Computed values

## TaSbSe₅ (space group I4mm)
MACE-MPA-0 (machine-learned potential) results
unit cell volume (Z = 2): 662.5 Å³

## Ca₂TiRuO₆ (space group P4/mmm)
MACE-MPA-0 (machine-learned potential) results
unit cell volume: 119.5 Å³
number of formula units Z: 1
volume per atom: 11.95 Å³

## Y₆RuTe₂ (space group P6̄2m)
r²SCAN+rVV10 results
unit cell volume: 239.8 Å³
number of atoms in the cell: 9

## HfZrTiTe₆ (space group P312)
LDA results
unit cell volume (9 atoms): 240.8 Å³

## Bi₄MgS₇ (space group P3̄m1)
r²SCAN+rVV10 results
unit cell volume: 297.1 Å³
number of atoms in the cell: 12

## PbSn₄Se₅ (space group I4/mmm)
r²SCAN results
unit cell volume: 553.8 Å³
number of formula units Z: 2

## AlB2-type yttrium diboride
PBE results
unit cell volume: 36.43 Å³
number of atoms in the cell: 3

## fergusonite lutetium niobate (space group C2/c)
PBEsol results
unit cell volume: 280.7 Å³
number of atoms in the cell: 24

## rock-salt niobium mononitride
RPBE results
unit cell volume (8 atoms): 87.24 Å³

## Hf₂NbS₃Te₃ (space group P3m1)
r²SCAN+rVV10 results
unit cell volume (Z = 1): 226.2 Å³

## LiUO₃ (space group R3̄c)
PBEsol+U results
unit cell volume (hexagonal axes): 391.9 Å³
number of atoms in the cell: 30

## Ag₃RhCl₆ (space group P2₁/c)
r²SCAN results
unit cell volume: 425.8 Å³
number of atoms in the cell: 20
volume per atom: 21.29 Å³